DFT results

crystal & symmetry & system & functional & remark & result \\
\hline
FeV$_{3}$Nb$_{2}$ & R$\bar{3}$m & biaxial ε$_{∥}$ = -0.8%, (0001) plane & SevenNet-0 (machine-learned potential) & - & strain energy per atom 1.211 meV per atom; half-trace of the in-plane stress tensor (compression negative) -1.643 GPa \\
ReCaF$_{6}$ & R$\bar{3}$ & -1.6% [0001] uniaxial strain & DFT (PBEsol) & doubtful: the cell may not be fully relaxed & strain energy per atom -0.096 meV per atom; uniaxial stress σ (positive in tension) -0.270 GPa \\